[HSE06 + SOC] Na2PtF6 (sodium hexafluoroplatinate) (P321, trigonal), hole carriers (remark: The holes are so heavy that they may hop rather than move in bands, which the calculation assumes): S (300 K, doping 1e+18 cm⁻³) = 804 μV K⁻¹, S (300 K, doping 1e+19 cm⁻³) = 605 μV K⁻¹, S (300 K, doping 1e+20 cm⁻³) = 406 μV K⁻¹, S (300 K, doping 1e+21 cm⁻³) = 201 μV K⁻¹
[HSE06] Ag3Cd2Ge2LiSe6Te2 (P1, triclinic): Ag–neighbour distance averaged over the 4 closest atoms = 2.684 Å
[r²SCAN + SOC] Fe5Co2 (I4/mmm): spin-only saturation magnetization μ₀M_s = 2.49 T
[LDA] As6Bi2Sn3 (R3m, rhombohedral) (remark: doubtful: it includes the strain energy of another functional's geometry): formation enthalpy = -0.02 eV per atom
[HSE06] amorphous AlN, electrons trapped by the film itself (remark: this method missed its lab check in oxides; a learned potential made the glass; often inside a band): site-to-site standard deviation of the vertical transition level (-1 → -2) relative to the valence band maximum = 0.19 eV
[r²SCAN] Al3MoRu4 (P4/mmm, tetragonal): lattice parameter along the a axis = 4.255 Å, c = 6.027 Å, mass density = 8.844 g cm⁻³, average distance from each atom to its closest neighbor = 2.605 Å
[HSE06 + SOC] Rb2BaMo2O8 (R-3m), holes (remark: The holes are so heavy that they may hop rather than move in bands, which the calculation assumes): S (900 K, doping 1e+18 cm⁻³) = 882 μV K⁻¹, S (900 K, doping 1e+19 cm⁻³) = 684 μV K⁻¹, S (900 K, doping 1e+20 cm⁻³) = 486 μV K⁻¹, S (900 K, doping 1e+21 cm⁻³) = 289 μV K⁻¹
[r²SCAN+rVV10] C4H10Cl2FeN2 (C2/c, monoclinic): band gap pressure coefficient = -25.7 meV/GPa, calculated slope of E_g versus the natural logarithm of volume = 0.52 eV, calculated direct-gap volume deformation potential a_V = 0.53 eV, normalized volume derivative of the magnetic moment, (V/M)(dM/dV) = 0.00, B = 20.3 GPa